Simulation summary

formula	space group	case	functional	result
SrCoP	P4/nmm, #129	-	r2SCAN+rVV10	mean atoms-in-molecules (AIM) charge on Sr 1.08 e; mean atoms-in-molecules (AIM) charge on Co 0.07 e; mean atoms-in-molecules (AIM) charge on P -1.15 e
LaBi<sub>5</sub>O<sub>9</sub>	Cm, #8	-	hybrid DFT (HSE06)	calculated bandgap 2.1 eV
tetragonal Rb₄PdSbCl₁₂	#123	-	hybrid DFT (HSE06)	calculated bandgap 0.0 eV
YbIrSn	P-62m, #189	-	DFT (r2SCAN)	mean atoms-in-molecules (AIM) charge on Yb 1.44 e; mean atoms-in-molecules (AIM) charge on Ir -1.65 e; mean atoms-in-molecules (AIM) charge on Sn 0.22 e
InZr<sub>5</sub>S<sub>8</sub>	C2/m, #12	-	DFT (r2SCAN)	electric field gradient V<sub>zz</sub> at In -5.86 ×10²¹ V/m²; EFG asymmetry parameter η at the In site 0.41; In NQCC (absolute value) 109 MHz; highest In NQR frequency 18.0 MHz
Ca<sub>2</sub>Ni<sub>2</sub>Ge	C2/c, #15	-	DFT (r2SCAN)	CIELAB lightness L* 78; a* coordinate in CIELAB color space 0.00; b* 6; C* (CIELAB color) 6
beta-Na<sub>2</sub>MnP<sub>2</sub>O<sub>7</sub>	-	-	r2SCAN+U	mean atoms-in-molecules (AIM) charge on Na 0.90 e; mean atoms-in-molecules (AIM) charge on Mn 1.61 e; mean atoms-in-molecules (AIM) charge on P 3.86 e; mean atoms-in-molecules (AIM) charge on O -1.59 e
CaMg<sub>2</sub>As<sub>2</sub>	P-3m1, #164	Ca-on-Mg antisite, in the growth that favours it most	r2SCAN with HSE06 band edges	energy of defect formation with the Fermi level at the gap centre 0.48 eV